Simulation summary

compound; space group; theory; result
Au5Cd; Cmmm; DFT (r2SCAN); volume 17.9 Å³ per atom
Sr2PbV2O8; No. 160; DFT (r2SCAN); magnetic moment 0.00 μB per atom
Na3BiMg2O6; No. 12; DFT (r2SCAN); "density 5.09 g/cm³; energy above competing phases -15 meV/atom; cohesive energy 4.19 eV/atom"
Ti2Cd2O; P-3m1; DFT (r2SCAN); "density 7.26 g/cm³; energy above competing phases 88 meV/atom; cohesive energy 3.97 eV/atom; states at Fermi level 0.33 per eV per atom"